Zr2MoGe6 in C222, no. 21 | r2SCAN | resistivity × MFP, worst axis: 25.1 ×10⁻¹⁶ Ω m²
Ta2WTe6 in C2/m, no. 12 | r²SCAN+rVV10 | mean Bader charge on tantalum atoms: 1.31 e | mean Bader charge on tungsten atoms: 0.51 e | mean Bader charge on tellurium atoms: -0.52 e
TlIr(SO4)2 in P-3, no. 147 | r2SCAN | average volume of thallium atoms by Bader partitioning: 30.2 Å³ | average volume of iridium atoms by Bader partitioning: 13.3 Å³ | average volume of sulfur atoms by Bader partitioning: 3.6 Å³ | average volume of oxygen atoms by Bader partitioning: 14.2 Å³
Pb2TbUS6 in R3, no. 146 | r²SCAN+rVV10 | U-site m_spin magnitude (incl. SOC, excl. 4f moments): 1.13 μ_B
LaNiZn2 in Cmcm | r2SCAN | elastic shear modulus: 29.8 GPa | E: 79.5 GPa | Poisson's coefficient ν: 0.33 | mass density: 7.42 g/cm³ | inverse volume compressibility: 76.7 GPa | universal elastic anisotropy index: 1.8
Fe2In3 in P-3m1, no. 164, -1% biaxial strain in the (0001) plane | PBEsol+SOC | near-Fermi-level density of states (DOS, window half-width ≈ 0.2 eV): 0.595 states/eV per atom | maximum atom-resolved spin moment: 2.177 μ_B | max. abs. orbital moment on a single atom: 0.095 μ_B
VFePd4 in Pmmm, no. 47 | r2SCAN | mean atomic volume: 14 Å^3/atom
ZrAu6In in Pmm2, no. 25 | r2SCAN | NN Au–Au separation: 2.86 Å | shortest Zr–Au bond length: 2.90 Å | shortest Au–In bond length: 2.94 Å
Ca2MoO4 in Pbca, no. 61, at 300 K | r²SCAN+U | cubic anharmonicity of the forces at classical thermal amplitudes as a percentage of the harmonic term: 16 | % of heat-carrying phonon scattering from 4ph processes: 5 | percentage of lattice thermal conductivity from wave-like tunnelling: 11
nickel in R-3m, no. 166 | r2SCAN | reflectivity for light of wavelength 450 nm: 68 % | reflectivity for light of wavelength 550 nm: 69 % | reflectivity for light of wavelength 633 nm: 71 % | reflectivity for light of wavelength 650 nm: 72 %
Y12Fe6Sb in Im-3, no. 204 | r2SCAN | ΔHf: -0.1 eV/atom
Na2ZnCoF6 in P21/c | r²SCAN+U | elastic modulus c46: 0.7 GPa